First-principles data

| Compound | Symmetry | Theory | Result |
|---|---|---|---|
| Cu4 Ge4 Ta5 | I4/m | r2SCAN | interband ε2 (3 eV) 15; interband ε2 (5 eV) 12 |
| Sr2CuZn4Ga3 | P-4m2 | r2SCAN | interband ε2 (0.5 eV) 93; interband ε2 (0.75 eV) 44; interband ε2 (1 eV) 29; interband ε2 (1.25 eV) 24; interband ε2 (1.5 eV) 21; interband ε2 (2 eV) 18 |
| Cr2GeC MAX phase | P63/mmc | r2SCAN | interband ε2 (3 eV) 13; interband ε2 (5 eV) 11 |
| Al1 In2 Pt3 Zr3 | Amm2 | r2SCAN | interband ε2 (3 eV) 14; interband ε2 (5 eV) 12 |
| La1 Mg6 Y2 | P6/mmm | r2SCAN | interband ε2 (3 eV) 6.6; interband ε2 (5 eV) 4.7 |
| ScNiPdIn | F-43m | r2SCAN | interband ε2 (3 eV) 9.4; interband ε2 (5 eV) 4.7 |
| CaAu2Ga3 | C2/m | r2SCAN | interband ε2 (3 eV) 11; interband ε2 (5 eV) 4.7 |
| La3 Ni1 Pd3 | Imm2 | r2SCAN | interband ε2 (3 eV) 13; interband ε2 (5 eV) 6.9 |
| Ni1 Pd1 Sn4 | P4/mmm | r2SCAN | interband ε2 (0.5 eV) 30; interband ε2 (0.75 eV) 18; interband ε2 (1 eV) 16; interband ε2 (1.25 eV) 19; interband ε2 (1.5 eV) 26; interband ε2 (2 eV) 31 |
| Ag1 Ba1 Cu1 | P-6m2 | r2SCAN | interband ε2 (0.5 eV) 24; interband ε2 (0.75 eV) 27; interband ε2 (1 eV) 18; interband ε2 (1.25 eV) 17; interband ε2 (1.5 eV) 22; interband ε2 (2 eV) 12 |
| Al6 Pd5 Zn1 | P2/m | r2SCAN | interband ε2 (3 eV) 11; interband ε2 (5 eV) 5.8 |
| Os4 Pr1 Sb12 | Im-3 | r2SCAN | interband ε2 (3 eV) 21; interband ε2 (5 eV) 13 |
| Al3 Cu2 Ir1 Sc3 | P-62m | r2SCAN | interband ε2 (3 eV) 10; interband ε2 (5 eV) 9.5 |
| NiPd2Al3 | P4/mmm | r2SCAN | interband ε2 (0.5 eV) 27; interband ε2 (0.75 eV) 7.1; interband ε2 (1 eV) 2.6; interband ε2 (1.25 eV) 1.5; interband ε2 (1.5 eV) 1.3; interband ε2 (2 eV) 3.3 |
| Al3 Ba2 Pd1 | P63/mmc | r2SCAN | interband ε2 (3 eV) 14; interband ε2 (5 eV) 5.5 |
| Pt5 Zr3 | P4/mmm | r2SCAN | interband ε2 (0.5 eV) 46; interband ε2 (0.75 eV) 25; interband ε2 (1 eV) 21; interband ε2 (1.25 eV) 19; interband ε2 (1.5 eV) 12; interband ε2 (2 eV) 11 |